Calculated properties

YbFeRuP₂ (space group I-4m2, #119) was studied in r2SCAN, where its magnetic moment equals 0.00 μ_B/atom.
YPd₂P₂ (space group I4/mmm, #139) was studied in r2SCAN, where its magnetic moment equals 0.00 μ_B/atom.
LiHfIrSn (space group F-43m, #216) was studied in PBE, where its magnetic moment equals 0.00 μ_B/atom.
Within r2SCAN, Ti₂PoO₆ (space group P-31m, #162) is found to have a magnetic moment of 0.00 μ_B/atom.
TiIn₃N₄ (space group Pm-3m, #221) was studied in PBE, where its magnetic moment equals 0.11 μ_B/atom.
Within r2SCAN, NaSrCu₂F₇ (space group C2/c, #15) is found to have a magnetic moment of 0.00 μ_B/atom.
Within HSE06, KLiS₂O₇ (space group C2, #5) is found to have a magnetic moment of 0.00 μ_B/atom.
Within r2SCAN, BaAlO(BO3) (space group P212121) is found to have a magnetic moment of 0.00 μ_B/atom.
Li₄RhOsO₆ (space group C2/m, #12) was studied in r2SCAN, where its magnetic moment equals 0.00 μ_B/atom.
Within r2SCAN, GeSi6C7 (space group Cmc21) is found to have a magnetic moment of 0.00 μ_B/atom.
LiCoAl₂ (space group Fm-3m, #225) was studied in PBE, where its magnetic moment equals 0.00 μ_B/atom.
Na₃MgVO₅ (space group C2/m, #12) was studied in r2SCAN, where its magnetic moment equals 0.00 μ_B/atom.
BaAg₂ZrTe₄ (space group I-42m, #121) was studied in r2SCAN, where its magnetic moment equals 0.00 μ_B/atom.
Within HSE06, LiAlF4 (space group P21/c) is found to have a magnetic moment of 0.00 μ_B/atom.
Within r2SCAN, iron(III) borate (space group P6₃22, #182) is found to have a magnetic moment of 0.00 μ_B/atom.
Bi4SI2 (space group C2/m) was studied in r2SCAN+D4, where its magnetic moment equals 0.00 μ_B/atom.
Within r2SCAN, CsSrBi (space group P4/nmm, #129) is found to have a magnetic moment of 0.00 μ_B/atom.
ordered BSe₀.₅S₀.₅ (space group P6₃mc, #186) was studied in r2SCAN, where its magnetic moment equals 0.00 μ_B/atom.
defect chalcopyrite zinc indium selenide was studied in HSE06, where its magnetic moment equals 0.00 μ_B/atom.
Within PBE, LiRhP (space group F-43m, #216) is found to have a magnetic moment of 0.00 μ_B/atom.
Within PBEsol, ScRhPd₂H₂ (space group I-4m2, #119) is found to have a magnetic moment of 0.00 μ_B/atom.
Within PBE, Ti2CN (space group Fd-3m) is found to have a magnetic moment of 0.00 μ_B/atom.
Within r2SCAN, Li2MgGe3 (space group P2/m) is found to have a magnetic moment of 0.00 μ_B/atom.
Within r2SCAN+rVV10, InSn₂Cl₅ (space group C2/m, #12) is found to have a magnetic moment of 0.00 μ_B/atom.
Ta₄WReB₄ (space group P4/m, #83) was studied in PBE, where its magnetic moment equals 0.00 μ_B/atom.
Within r2SCAN, KBa₃Bi₄O₁₂ (space group Im-3m, #229) is found to have a magnetic moment of 0.00 μ_B/atom.
Mn₃Fe₂Co (space group P3m1, #156) was studied in r2SCAN, where its magnetic moment equals 0.05 μ_B/atom.
Within HSE06, Ba₂TiPoO₆ (space group R3, #146) is found to have a magnetic moment of 0.00 μ_B/atom.
Within r2SCAN, LaPt (space group Pm-3m, #221) is found to have a magnetic moment of 0.00 μ_B/atom.
Within r2SCAN, YCdInSn (space group Pmmm, #47) is found to have a magnetic moment of 0.00 μ_B/atom.
LiMnAs (space group P4/nmm, #129) was studied in r2SCAN+rVV10, where its magnetic moment equals 0.00 μ_B/atom.
Ti₅SiSb₂ (space group I4/mcm, #140) was studied in r2SCAN+rVV10, where its magnetic moment equals 0.00 μ_B/atom.